crystal	space group	functional	result
KNa(O₂)₃	P1̄	DFT (r2SCAN)	electron density of states mass 9.0 m_e; effective density of conduction states at 300 K 6.8e+20 per cm³; distance to the next conduction band of its spin 0.26 eV; hole mass 3.6 m_e; hole density of states mass 9.2 m_e; effective density of valence states at 300 K 7e+20 per cm³
Ac₂ONF	P3m1	DFT (r2SCAN)	electron density of states mass 0.35 m_e; effective density of conduction states at 300 K 5.1e+18 per cm³; distance to the next conduction band 1.56 eV; hole mass 2.8 m_e; hole density of states mass 4.9 m_e; effective density of valence states at 300 K 2.7e+20 per cm³
AgBF₄	Pnma	DFT (r2SCAN)	electron density of states mass 0.62 m_e; effective density of conduction states at 300 K 1.2e+19 per cm³; distance to the next conduction band 1.80 eV; hole mass 14 m_e; hole density of states mass 18 m_e; effective density of valence states at 300 K 2e+21 per cm³
TmCrTeO₆	P3̄1c	r²SCAN+U	electron density of states mass 0.81 m_e; effective density of conduction states at 300 K 1.8e+19 per cm³; distance to the next conduction band of its spin 0.06 eV; hole mass 4.3 m_e; hole density of states mass 5.3 m_e; effective density of valence states at 300 K 3.1e+20 per cm³
Ba₃MoO₆	C2/m	DFT (r2SCAN)	electron density of states mass 1.0 m_e; effective density of conduction states at 300 K 2.6e+19 per cm³; distance to the next conduction band 0.67 eV; hole mass 2.0 m_e; hole density of states mass 2.0 m_e; effective density of valence states at 300 K 7.1e+19 per cm³
BaCd₂F₆	P3̄1m	DFT (r2SCAN)	electron density of states mass 0.57 m_e; effective density of conduction states at 300 K 1.1e+19 per cm³; distance to the next conduction band 3.72 eV; hole mass 11 m_e; hole density of states mass 14 m_e; effective density of valence states at 300 K 1.3e+21 per cm³
LaHIBr	R3m	r²SCAN+rVV10	electron density of states mass 2.7 m_e; effective density of conduction states at 300 K 1.1e+20 per cm³; distance to the next conduction band 0.23 eV; hole mass 1.5 m_e; hole density of states mass 4.6 m_e; effective density of valence states at 300 K 2.5e+20 per cm³
BaCo₂(AsO₄)₂	R3̄	r²SCAN+U	electron density of states mass 0.27 m_e; effective density of conduction states at 300 K 3.5e+18 per cm³; distance to the next conduction band of its spin 1.81 eV; distance to the conduction bottom of the other spin 0.16 eV; hole mass 15 m_e; hole density of states mass 15 m_e
AuClF₂	Pnna	r²SCAN+rVV10	electron density of states mass 2.5 m_e; effective density of conduction states at 300 K 9.9e+19 per cm³; distance to the next conduction band 0.13 eV; hole mass 3.2 m_e; hole density of states mass 3.0 m_e; effective density of valence states at 300 K 1.3e+20 per cm³
titanite-type CaSi₂O₅	C2/c	DFT (r2SCAN)	electron density of states mass 0.47 m_e; effective density of conduction states at 300 K 8.1e+18 per cm³; distance to the next conduction band 1.58 eV; hole mass 3.0 m_e; hole density of states mass 6.3 m_e; effective density of valence states at 300 K 3.9e+20 per cm³
ScInSnCl6	P312	r²SCAN+rVV10	electron density of states mass 12 m_e; effective density of conduction states at 300 K 1e+21 per cm³; distance to the next conduction band 0.00 eV; hole mass 1.6 m_e; hole density of states mass 1.8 m_e; effective density of valence states at 300 K 6.2e+19 per cm³
ScNb3(PO4)6	R3	DFT (r2SCAN)	electron density of states mass 10 m_e; effective density of conduction states at 300 K 7.9e+20 per cm³; distance to the next conduction band 0.00 eV; hole mass 9.2 m_e; hole density of states mass 16 m_e; effective density of valence states at 300 K 1.6e+21 per cm³
C₁₇H₁₅NO₄	P1	r²SCAN+rVV10	electron density of states mass 6.3 m_e; effective density of conduction states at 300 K 4e+20 per cm³; distance to the next conduction band 0.72 eV; hole mass 16 m_e; hole density of states mass 13 m_e; effective density of valence states at 300 K 1.1e+21 per cm³
K2NaLiS2	Ibam	DFT (r2SCAN)	electron density of states mass 0.34 m_e; effective density of conduction states at 300 K 5e+18 per cm³; distance to the next conduction band 1.08 eV; hole mass 2.4 m_e; hole density of states mass 4.7 m_e; effective density of valence states at 300 K 2.5e+20 per cm³
NaScVF₆	P4₂nm	r²SCAN+U	electron density of states mass 4.0 m_e; effective density of conduction states at 300 K 2e+20 per cm³; distance to the next conduction band of its spin 0.00 eV; distance to the conduction bottom of the other spin 0.09 eV; hole density of states mass 28 m_e; effective density of valence states at 300 K 3.8e+21 per cm³
CsAg₂SbCl₆	R3	r²SCAN+rVV10	electron density of states mass 3.1 m_e; effective density of conduction states at 300 K 1.4e+20 per cm³; distance to the next conduction band 0.22 eV; hole mass 1.8 m_e; hole density of states mass 6.5 m_e; effective density of valence states at 300 K 4.2e+20 per cm³
AgFeF₅	C2/c	r²SCAN+U	electron density of states mass 3.3 m_e; effective density of conduction states at 300 K 1.5e+20 per cm³; distance to the next conduction band of its spin 0.00 eV; distance to the conduction bottom of the other spin 1.90 eV; hole mass 2.8 m_e; hole density of states mass 2.0 m_e
PbHgCl₄	C2/c	r²SCAN+rVV10	electron density of states mass 1.4 m_e; effective density of conduction states at 300 K 4.4e+19 per cm³; distance to the next conduction band 0.68 eV; hole mass 1.4 m_e; hole density of states mass 1.4 m_e; effective density of valence states at 300 K 4.1e+19 per cm³
Cs₃LaF₆	C2/m	DFT (r2SCAN)	electron density of states mass 0.52 m_e; effective density of conduction states at 300 K 9.4e+18 per cm³; distance to the next conduction band 0.88 eV; hole mass 4.2 m_e; hole density of states mass 6.7 m_e; effective density of valence states at 300 K 4.4e+20 per cm³
Li₂GaH₅	I4₁/amd	DFT (r2SCAN)	electron density of states mass 0.62 m_e; effective density of conduction states at 300 K 1.2e+19 per cm³; distance to the next conduction band 0.78 eV; hole mass 2.0 m_e; hole density of states mass 6.8 m_e; effective density of valence states at 300 K 4.5e+20 per cm³
C14H26CuO20S2	P-1	r²SCAN+rVV10	electron density of states mass 14 m_e; effective density of conduction states at 300 K 1.4e+21 per cm³; distance to the next conduction band of its spin 1.64 eV; distance to the conduction bottom of the other spin 1.64 eV; hole mass 15 m_e; hole density of states mass 13 m_e
CsHf₂(PO₄)₃	R3̄c	DFT (r2SCAN)	electron density of states mass 3.7 m_e; effective density of conduction states at 300 K 1.8e+20 per cm³; distance to the next conduction band 0.00 eV; hole mass 7.7 m_e; hole density of states mass 6.4 m_e; effective density of valence states at 300 K 4.1e+20 per cm³
FrLa2AgS4	Cmcm	r²SCAN+rVV10	electron density of states mass 1.1 m_e; effective density of conduction states at 300 K 2.9e+19 per cm³; distance to the next conduction band 0.00 eV; hole mass 1.8 m_e; hole density of states mass 2.7 m_e; effective density of valence states at 300 K 1.1e+20 per cm³
Rb3Mn2GeBr9	P-3m1	r²SCAN+U+rVV10	electron density of states mass 0.37 m_e; effective density of conduction states at 300 K 5.7e+18 per cm³; distance to the next conduction band of its spin 0.84 eV; hole mass 1.2 m_e; hole density of states mass 2.0 m_e; effective density of valence states at 300 K 7.2e+19 per cm³